DFT (PBEsol) predicts that Ag3InSe2 [R32] has a unit-cell volume (hexagonal axes, Z = 3) of 381.0 Å³.